Computed values

ScAl4N5 in I-4m2 by r2SCAN (remark: doubtful) -> hole mass (harmonic mean over directions) 1.310 m_e
KNaCeCl6 in Cm by r2SCAN (remark: doubtful) -> hole mass (harmonic mean over directions) 3.691 m_e